## O$_5$Sc$_2$Sr$_2$ in Ima2, No. 46
HSE results
volume of the unit cell (36 atoms): 534.6 Å³
volume per atom: 14.85 Å³

## GeSi in P6$_3$/mmc, No. 194
GFN1-xTB (tight binding) results
unit cell volume: 74.33 Å³
number of formula units Z: 2

## Mo3N4 in Pbcn
r²SCAN results
conventional cell volume: 304.1 Å³
number of atoms in the cell: 28

## CaGe in Cmcm, No. 63
r²SCAN results
cell volume V: 197.0 Å³
number of formula units Z: 4

## cubic antiperovskite OPbSr$_3$
vdW-DF-cx results
cell volume V: 135.0 Å³
number of atoms in the cell: 5
volume per atom: 27.00 Å³

## Co4Mn3Fe in Im-3m
r²SCAN results
unit cell volume (Z = 2): 183.4 Å³

## clausthalite (PbSe)
GFN1-xTB (tight binding) results
unit cell volume (8 atoms): 207.8 Å³

## Sc2IrAu in P4/mmm
r²SCAN results
cell volume (Z = 1): 71.80 Å³